Computed values

## Ca4MgTe3S2 (Imm2)
HSE results
volume per atom: 27.6 Å³/atom